First-principles data

With r²SCAN with HSE06 band edges, we obtain for O vacancy in BaGeO3 (P212121) (site 4a at 0.24 0.1 0.59, in the growth that favours it most) (remark: further charges may be stable) an E$_{form}$ at the VBM (q = +2) of -4.17 eV, an E$_{form}$ at the VBM (q = +1) of -1.62 eV and an E$_{form}$ at the VBM (q = 0) of 0.57 eV.
Calculations on a substitutional N impurity at the Te site in CdTe$_{2}$Zn (Cm) (2a site at x = 0.81, y = 0, z = 0.8, growth conditions giving the lowest defect formation energy) with r²SCAN+rVV10 with HSE06 band edges yield an E$_{form}$ at the VBM (q = 0) of 2.95 eV and an E$_{form}$ at the VBM (q = -1) of 3.01 eV.
Calculations on a substitutional Na impurity at the Li site in CLi$_{2}$N$_{2}$ (I4/mmm) (in the growth environment that most promotes this defect) with r²SCAN with HSE06 band edges yield an E$_{form}$ at the VBM (q = 0) of 0.52 eV.
With r²SCAN with HSE06 band edges, we obtain for Ba on Rb's site in RbSn2(PO4)3 (R-3) (site 3a at 0 0 0, in the growth that favours it most) an E$_{form}$ at the VBM (q = +1) of -3.60 eV and an E$_{form}$ at the VBM (q = -1) of 6.26 eV.
With r²SCAN+rVV10 with HSE06 band edges, we obtain for Se vacancy in InSe3 (P1) (site 1a at 0.98 0.73 0.35, in the growth that favours it most) (remark: further charges may be stable) an E$_{form}$ at the VBM (q = -4) of 5.43 eV.
Calculations on the Li interstitial in rhombohedral I$_{3}$Sb (in equilibrium with the host's decomposition products) with r²SCAN+rVV10 with HSE06 band edges (remark: further charges may be stable) yield an E$_{form}$ at the VBM (q = +1) of -1.09 eV, an E$_{form}$ at the VBM (q = 0) of 0.91 eV and an E$_{form}$ at the VBM (q = -1) of 3.73 eV.
With r²SCAN with HSE06 band edges, we obtain for a substitutional Li impurity at the Zn site in CdS$_{4}$Zn$_{3}$ (P$\bar{4}$3m) (in the growth environment that most promotes this defect) (remark: further charges may be stable) an E$_{form}$ at the VBM (q = +1) of 1.38 eV, an E$_{form}$ at the VBM (q = 0) of 1.21 eV and an E$_{form}$ at the VBM (q = -1) of 1.47 eV.
With r²SCAN with HSE06 band edges, we obtain for a S-site vacancy in O$_{5}$S$_{2}$Sm$_{2}$Ti$_{2}$ (I4/mmm) (in the growth environment that most promotes this defect) (remark: further charges may be stable) an E$_{form}$ at the VBM (q = +2) of -2.12 eV, an E$_{form}$ at the VBM (q = +1) of -0.17 eV and an E$_{form}$ at the VBM (q = 0) of 1.80 eV.
Calculations on a S-site vacancy in nowackiite (As$_{4}$Cu$_{6}$S$_{12}$Zn$_{3}$) (9b site (0.19, 0.13, 0.75), under growth conditions most favorable to the defect) with r²SCAN with HSE06 band edges yield an E$_{form}$ at the VBM (q = 0) of 1.91 eV.
With r²SCAN with HSE06 band edges, we obtain for Zn on Ga's site in MgGa2SiAs4 (I-42m) (in the growth that favours it most) an E$_{form}$ at the VBM (q = 0) of 0.98 eV and an E$_{form}$ at the VBM (q = -1) of 1.01 eV.
With r²SCAN with HSE06 band edges, we obtain for a Ge-site vacancy in As$_{4}$BeGe$_{2}$Zn (I$\bar{4}$) (2b site (0, 0, 0.5), under growth conditions most favorable to the defect) (remark: further charges may be stable) an E$_{form}$ at the VBM (q = +2) of 2.21 eV, an E$_{form}$ at the VBM (q = +1) of 1.88 eV, an E$_{form}$ at the VBM (q = 0) of 1.72 eV, an E$_{form}$ at the VBM (q = -2) of 4.29 eV, an E$_{form}$ at the VBM (q = -3) of 5.13 eV and an E$_{form}$ at the VBM (q = -4) of 6.52 eV.
With r²SCAN+rVV10 with HSE06 band edges, we obtain for a substitutional N impurity at the O site in SrSn$_{2}$Cl$_{6}$·5H$_{2}$O (C2/c) (8f site at (0.18, 0.07, 0.32), in equilibrium with the host's decomposition products) an E$_{form}$ at the VBM (q = +1) of 0.75 eV, an E$_{form}$ at the VBM (q = 0) of 2.71 eV and an E$_{form}$ at the VBM (q = -1) of 3.98 eV.